Calculated properties

Task: estimate the DFT-r2SCAN result for CaGa₂P₂ (P6₃/mmc).
Answer: bulk over shear modulus 1.33, longitudinal sound speed 6.11 km/s, transverse sound speed 3.75 km/s, mean sound speed 4.13 km/s, Debye temperature 447 K and minimum lattice thermal conductivity 1.0 W/(m K)

Q: What does DFT-r2SCAN give for Sc₄Mg₅In (C2/m) (remark: metallic, and in good metals electrons carry most of the heat)?
A: The bulk over shear modulus is 1.64, the longitudinal sound speed is 5.61 km/s, the transverse sound speed is 3.25 km/s, the mean sound speed is 3.61 km/s, the Debye temperature is 379 K and the minimum lattice thermal conductivity is 0.84 W/(m K).

Task: estimate the DFT-r2SCAN result for Sc5Cu4Ga (P4/mmm) (remark: metallic, and in good metals electrons carry most of the heat).
Answer: bulk over shear modulus 2.11, longitudinal sound speed 5.40 km/s, transverse sound speed 2.91 km/s, mean sound speed 3.25 km/s, Debye temperature 374 K and minimum lattice thermal conductivity 0.93 W/(m K)

Q: What does DFT-r2SCAN give for La₂Pt₃AgSi₄ (P4̄m2) (remark: metallic, and in good metals electrons carry most of the heat)?
A: The bulk over shear modulus is 2.18, the longitudinal sound speed is 4.85 km/s, the transverse sound speed is 2.59 km/s, the mean sound speed is 2.89 km/s, the Debye temperature is 325 K and the minimum lattice thermal conductivity is 0.79 W/(m K).

Task: estimate the DFT-r2SCAN result for SmMn₆Sn₆ (P6/mmm) (remark: metallic, and in good metals electrons carry most of the heat).
Answer: bulk over shear modulus 1.32, longitudinal sound speed 4.06 km/s, transverse sound speed 2.49 km/s, mean sound speed 2.75 km/s, Debye temperature 302 K and minimum lattice thermal conductivity 0.68 W/(m K)

Task: estimate the r2SCAN+rVV10 result for Cu2(OH)3Cl (P21/m).
Answer: bulk over shear modulus 2.01, longitudinal sound speed 4.72 km/s, transverse sound speed 2.58 km/s, mean sound speed 2.88 km/s, Debye temperature 389 K and minimum lattice thermal conductivity 1.1 W/(m K)

Task: estimate the DFT-r2SCAN result for ZnPd₃O₆ (Cmmm).
Answer: bulk over shear modulus 3.69, longitudinal sound speed 6.15 km/s, transverse sound speed 2.75 km/s, mean sound speed 3.10 km/s, Debye temperature 415 K and minimum lattice thermal conductivity 1.3 W/(m K)

Task: estimate the DFT-r2SCAN result for Zr3Ni4Al2 (C2/m) (remark: metallic, and in good metals electrons carry most of the heat).
Answer: bulk over shear modulus 3.14, longitudinal sound speed 5.55 km/s, transverse sound speed 2.62 km/s, mean sound speed 2.95 km/s, Debye temperature 352 K and minimum lattice thermal conductivity 0.96 W/(m K)

Task: estimate the DFT-r2SCAN result for ScHf₂Co₄Si₄ (Immm) (remark: metallic, and in good metals electrons carry most of the heat).
Answer: bulk over shear modulus 1.52, longitudinal sound speed 6.36 km/s, transverse sound speed 3.76 km/s, mean sound speed 4.17 km/s, Debye temperature 517 K and minimum lattice thermal conductivity 1.3 W/(m K)

Q: What does DFT-r2SCAN give for CaAg₄Zn₈ (I4/mmm) (remark: metallic, and in good metals electrons carry most of the heat)?
A: The bulk over shear modulus is 3.53, the longitudinal sound speed is 3.90 km/s, the transverse sound speed is 1.77 km/s, the mean sound speed is 2.00 km/s, the Debye temperature is 232 K and the minimum lattice thermal conductivity is 0.63 W/(m K).

Q: What does DFT-r2SCAN give for BaAu6Zn (R-3m) (remark: metallic, and in good metals electrons carry most of the heat)?
A: The bulk over shear modulus is 4.79, the longitudinal sound speed is 2.92 km/s, the transverse sound speed is 1.18 km/s, the mean sound speed is 1.34 km/s, the Debye temperature is 141 K and the minimum lattice thermal conductivity is 0.37 W/(m K).

Q: What does DFT-r2SCAN give for Ir₂CuSn₄ (R3̄m) (remark: metallic, and in good metals electrons carry most of the heat)?
A: The bulk over shear modulus is 2.92, the longitudinal sound speed is 3.95 km/s, the transverse sound speed is 1.92 km/s, the mean sound speed is 2.15 km/s, the Debye temperature is 235 K and the minimum lattice thermal conductivity is 0.58 W/(m K).